r2SCAN meta-GGA run on Ca2Mg (Cmcm) finished: unit-cell volume = 423.6 Å³, number of formula units Z = 4
GGA-PBEsol run on IrRu (P-6m2) finished: unit-cell volume = 27.38 Å³, number of atoms in the cell = 2, volume per atom = 13.69 Å³
r2SCAN meta-GGA run on Cl2OPdPt (C2/c) finished: unit-cell volume = 408.7 Å³, number of formula units Z = 4
r2SCAN meta-GGA run on Al4Cu8La (I4/mmm) finished: unit-cell volume = 377.0 Å³, number of formula units Z = 2